When tetragonal Li6ZnO4 (#137) is calculated with r2SCAN meta-GGA, the electrons per atom (filled shells, Zn 3d) is 10, the band centre from the valence band top (filled shells, Zn 3d) is -4.30 eV, the electrons per atom (filled shells, O 2p) is 5.5 and the band centre from the valence band top (filled shells, O 2p) is -1.60 eV.
When YAgZn11 (C2/m) is calculated with r2SCAN meta-GGA, the electrons per atom (filled shells, Y 4d) is 3.0, the band centre from the Fermi level (filled shells, Y 4d) is -2.00 eV, the electrons per atom (filled shells, Ag 4d) is 9.8, the band centre from the Fermi level (filled shells, Ag 4d) is -5.69 eV, the electrons per atom (filled shells, Zn 3d) is 10 and the band centre from the Fermi level (filled shells, Zn 3d) is -7.68 eV.
We ran r2SCAN meta-GGA on K3Hg2SbO6 (C2/m) and found that its electrons per atom (filled shells, Sb 5p) is 1.1, its band centre from the valence band top (filled shells, Sb 5p) is -4.14 eV, its electrons per atom (filled shells, O 2p) is 5.1 and its band centre from the valence band top (filled shells, O 2p) is -2.17 eV.
We ran r2SCAN meta-GGA on trigonal Ti4CAs2P (#164) and found that its electrons per atom (filled shells, As 4p) is 3.8, its band centre from the Fermi level (filled shells, As 4p) is -3.30 eV, its electrons per atom (filled shells, P 3p) is 3.8 and its band centre from the Fermi level (filled shells, P 3p) is -4.21 eV.
We ran r2SCAN meta-GGA on monoclinic Rb2RaCd2O4 (#12) and found that its electrons per atom (filled shells, Rb 4p) is 6.0, its band centre from the valence band top (filled shells, Rb 4p) is -10.32 eV, its electrons per atom (filled shells, Cd 4d) is 9.9, its band centre from the valence band top (filled shells, Cd 4d) is -7.00 eV, its electrons per atom (filled shells, O 2p) is 5.3 and its band centre from the valence band top (filled shells, O 2p) is -1.22 eV.
We ran r2SCAN meta-GGA on orthorhombic FeAsP (#31) and found that its electrons per atom (filled shells, P 3p) is 3.4 and its band centre from the valence band top (filled shells, P 3p) is -3.65 eV.
When monoclinic LaMnF7 (#14) is calculated with r²SCAN+U, the electrons per atom (filled shells, F 2p) is 5.5 and the band centre from the valence band top (filled shells, F 2p) is -1.59 eV.
We ran r2SCAN meta-GGA on TbMoO4F (P21/c) and found that its electrons per atom (filled shells, Tb 5d) is 1.1, its band centre from the valence band top (filled shells, Tb 5d) is -2.93 eV, its electrons per atom (filled shells, Mo 4d) is 3.4, its band centre from the valence band top (filled shells, Mo 4d) is -3.62 eV, its electrons per atom (filled shells, O 2p) is 4.7 and its band centre from the valence band top (filled shells, O 2p) is -1.89 eV.
When La6RhIn3 (Pnnm) is calculated with r2SCAN meta-GGA, the electrons per atom (filled shells, In 5s) is 1.2, the band centre from the Fermi level (filled shells, In 5s) is -5.19 eV, the electrons per atom (filled shells, In 5p) is 2.1 and the band centre from the Fermi level (filled shells, In 5p) is -1.17 eV.
We ran r²SCAN+U on cubic La7AgMn8O24 (#221) and found that its electrons per atom (filled shells, Ag 4d) is 9.9, its band centre from the Fermi level (filled shells, Ag 4d) is -3.16 eV, its electrons per atom (filled shells, La 5d) is 1.1, its band centre from the Fermi level (filled shells, La 5d) is -4.54 eV, its electrons per atom (filled shells, La 4f) is 0.2 and its band centre from the Fermi level (filled shells, La 4f) is -3.51 eV.
We ran r2SCAN meta-GGA on cubic Zr6Pd7Al16 (#225) and found that its electrons per atom (filled shells, Zr 4d) is 3.1, its band centre from the Fermi level (filled shells, Zr 4d) is -1.67 eV, its electrons per atom (filled shells, Pd 4d) is 9.3, its band centre from the Fermi level (filled shells, Pd 4d) is -4.48 eV, its electrons per atom (filled shells, Al 3p) is 2.2 and its band centre from the Fermi level (filled shells, Al 3p) is -3.76 eV.
We ran r²SCAN+rVV10 on Tc2O3Cl4 (C2/m) and found that its electrons per atom (filled shells, Tc 4d) is 4.8, its band centre from the Fermi level (filled shells, Tc 4d) is -4.47 eV, its electrons per atom (filled shells, O 2p) is 4.7, its band centre from the Fermi level (filled shells, O 2p) is -5.03 eV, its electrons per atom (filled shells, Cl 3p) is 5.3 and its band centre from the Fermi level (filled shells, Cl 3p) is -3.07 eV.
When tetragonal NbSiO4 (#141) is calculated with r2SCAN meta-GGA, the electrons per atom (filled shells, Nb 4d) is 2.7, the band centre from the valence band top (filled shells, Nb 4d) is -5.47 eV, the electrons per atom (filled shells, Si 3p) is 0.8, the band centre from the valence band top (filled shells, Si 3p) is -7.93 eV, the electrons per atom (filled shells, O 2p) is 5.0 and the band centre from the valence band top (filled shells, O 2p) is -6.49 eV.
We ran r2SCAN meta-GGA on orcelite (Ni5As2) and found that its electrons per atom (filled shells, Ni 3d) is 8.9, its band centre from the Fermi level (filled shells, Ni 3d) is -2.02 eV, its electrons per atom (filled shells, As 4s) is 1.6, its band centre from the Fermi level (filled shells, As 4s) is -12.94 eV, its electrons per atom (filled shells, As 4p) is 3.8 and its band centre from the Fermi level (filled shells, As 4p) is -5.61 eV.
We ran r2SCAN meta-GGA on tetragonal LaPd4Al8 (#139) and found that its electrons per atom (filled shells, La 5d) is 2.5, its band centre from the Fermi level (filled shells, La 5d) is -2.64 eV, its electrons per atom (filled shells, La 4f) is 0.2, its band centre from the Fermi level (filled shells, La 4f) is -2.24 eV, its electrons per atom (filled shells, Pd 4d) is 9.3 and its band centre from the Fermi level (filled shells, Pd 4d) is -4.13 eV.
We ran r2SCAN meta-GGA on tetragonal Ca2Rh3GaSi4 (#115) and found that its electrons per atom (filled shells, Si 3p) is 2.9 and its band centre from the Fermi level (filled shells, Si 3p) is -3.61 eV.
When RbTlCuCl5 (C2/c) is calculated with r²SCAN+U+rVV10, the electrons per atom (filled shells, Rb 4p) is 6.0, the band centre from the valence band top (filled shells, Rb 4p) is -9.42 eV, the electrons per atom (filled shells, Tl 6s) is 1.1, the band centre from the valence band top (filled shells, Tl 6s) is -6.51 eV, the electrons per atom (filled shells, Tl 6p) is 1.3 and the electrons per atom (filled shells, Cu 3d) is 9.8.
When ScRhPdSb (F-43m) is calculated with r2SCAN meta-GGA, the electrons per atom (filled shells, Sb 5s) is 1.5, the band centre from the Fermi level (filled shells, Sb 5s) is -10.75 eV, the electrons per atom (filled shells, Sb 5p) is 3.5 and the band centre from the Fermi level (filled shells, Sb 5p) is -4.43 eV.
We ran r2SCAN meta-GGA on Sr2Pt3AgGa4 (P-4m2) and found that its electrons per atom (filled shells, Pt 5d) is 9.1, its band centre from the Fermi level (filled shells, Pt 5d) is -3.43 eV, its electrons per atom (filled shells, Ag 4d) is 9.7, its band centre from the Fermi level (filled shells, Ag 4d) is -5.52 eV, its electrons per atom (filled shells, Ga 4s) is 1.4 and its band centre from the Fermi level (filled shells, Ga 4s) is -6.58 eV.
We ran r²SCAN+U on tetragonal Rb2Na4Co2O5 (#136) and found that its electrons per atom (filled shells, Rb 4p) is 5.9, its band centre from the valence band top (filled shells, Rb 4p) is -11.27 eV, its electrons per atom (filled shells, Co 3d) is 7.2, its band centre from the valence band top (filled shells, Co 3d) is -2.98 eV, its electrons per atom (filled shells, O 2p) is 5.3 and its band centre from the valence band top (filled shells, O 2p) is -2.25 eV.
When cubic RbEu3F10 (#225) is calculated with r2SCAN meta-GGA, the electrons per atom (filled shells, F 2p) is 5.5 and the band centre from the valence band top (filled shells, F 2p) is -2.45 eV.
We ran r2SCAN meta-GGA on LiSr2Pt4Si3 (P-4m2) and found that its electrons per atom (filled shells, Pt 5d) is 9.1, its band centre from the Fermi level (filled shells, Pt 5d) is -3.84 eV, its electrons per atom (filled shells, Si 3p) is 3.1 and its band centre from the Fermi level (filled shells, Si 3p) is -3.74 eV.
We ran r2SCAN meta-GGA on SrCa2Cu6 (P6/mmm) and found that its electrons per atom (filled shells, Cu 3d) is 9.9 and its band centre from the Fermi level (filled shells, Cu 3d) is -2.99 eV.
When La2Te (I4/mmm) is calculated with r²SCAN+rVV10, the electrons per atom (filled shells, La 5d) is 2.4, the band centre from the Fermi level (filled shells, La 5d) is -1.68 eV, the electrons per atom (filled shells, La 4f) is 0.1, the band centre from the Fermi level (filled shells, La 4f) is -1.44 eV, the electrons per atom (filled shells, Te 5s) is 1.5 and the band centre from the Fermi level (filled shells, Te 5s) is -12.21 eV.
When MgAu5 (C2/m) is calculated with r2SCAN meta-GGA, the electrons per atom (filled shells, Au 5d) is 9.8 and the band centre from the Fermi level (filled shells, Au 5d) is -4.58 eV.
We ran r2SCAN meta-GGA on rhombohedral Ba2AcSbO6 (#148) and found that its electrons per atom (filled shells, Ba 5p) is 5.9, its band centre from the valence band top (filled shells, Ba 5p) is -10.78 eV, its electrons per atom (filled shells, Ac 6d) is 1.3, its band centre from the valence band top (filled shells, Ac 6d) is -2.19 eV, its electrons per atom (filled shells, Ac 5f) is 0.6 and its band centre from the valence band top (filled shells, Ac 5f) is -1.59 eV.
When tetragonal Sc2AgSi2 (#127) is calculated with r2SCAN meta-GGA, the electrons per atom (filled shells, Sc 3d) is 2.0, the band centre from the Fermi level (filled shells, Sc 3d) is -1.87 eV, the electrons per atom (filled shells, Ag 4d) is 9.7, the band centre from the Fermi level (filled shells, Ag 4d) is -5.42 eV, the electrons per atom (filled shells, Si 3p) is 3.2 and the band centre from the Fermi level (filled shells, Si 3p) is -3.16 eV.
We ran r2SCAN meta-GGA on NaH3As2O7 (C2/m) and found that its electrons per atom (filled shells, H 1s) is 0.3, its band centre from the valence band top (filled shells, H 1s) is -6.23 eV, its electrons per atom (filled shells, As 4s) is 0.6, its band centre from the valence band top (filled shells, As 4s) is -9.23 eV, its electrons per atom (filled shells, As 4p) is 1.2 and its band centre from the valence band top (filled shells, As 4p) is -5.07 eV.
We ran r2SCAN meta-GGA on monoclinic ZnBeSe2 (#8) and found that its electrons per atom (filled shells, Zn 3d) is 10, its band centre from the valence band top (filled shells, Zn 3d) is -6.48 eV, its electrons per atom (filled shells, Se 4p) is 4.8 and its band centre from the valence band top (filled shells, Se 4p) is -2.72 eV.
When tetragonal HfPt4Zn2Ga (#123) is calculated with r2SCAN meta-GGA, the electrons per atom (filled shells, Hf 5d) is 3.1, the band centre from the Fermi level (filled shells, Hf 5d) is -3.84 eV, the electrons per atom (filled shells, Pt 5d) is 9.1, the band centre from the Fermi level (filled shells, Pt 5d) is -3.93 eV, the electrons per atom (filled shells, Zn 3d) is 10 and the band centre from the Fermi level (filled shells, Zn 3d) is -7.77 eV.
When trigonal ZnGaAlF6 (#149) is calculated with r2SCAN meta-GGA, the electrons per atom (filled shells, Zn 3d) is 10, the band centre from the valence band top (filled shells, Zn 3d) is -4.27 eV, the electrons per atom (filled shells, Ga 4s) is 1.9, the band centre from the valence band top (filled shells, Ga 4s) is -1.18 eV, the electrons per atom (filled shells, Ga 4p) is 0.4 and the band centre from the valence band top (filled shells, Ga 4p) is -4.25 eV.
When PdRuBr6 (C2/m) is calculated with r²SCAN+rVV10, the electrons per atom (filled shells, Pd 4d) is 8.9, the band centre from the valence band top (filled shells, Pd 4d) is -2.11 eV, the electrons per atom (filled shells, Ru 4d) is 6.6, the band centre from the valence band top (filled shells, Ru 4d) is -2.84 eV, the electrons per atom (filled shells, Br 4p) is 5.2 and the band centre from the valence band top (filled shells, Br 4p) is -2.65 eV.